Calculated properties

Task: estimate the DFT-r2SCAN result for ZrSi2-type HfSi2.
Answer: ρ 8.03 g/cm3, ΔE vs. competing phases 10 meV/atom, atomisation energy per atom 5.79 eV atom⁻¹ and density of states at the Fermi level 0.21 per eV per atom
When it is measured, the density is 8.02 g/cm³.

Q: What does r²SCAN+U give for FePO4·H2O [C2/c]?
A: The ρ is 3.19 g/cm3 and the ΔE vs. competing phases is -6 meV/atom.

Task: estimate the DFT-r2SCAN result for Sc3HfHgB7 [No. 147].
Answer: ρ 7.14 g/cm3, ΔE vs. competing phases 21 meV/atom, atomisation energy per atom 6.05 eV atom⁻¹ and density of states at the Fermi level 0.30 per eV per atom

Task: estimate the DFT-r2SCAN result for La4InC [No. 63] (remark: elastically unstable).
Answer: ρ 6.14 g/cm3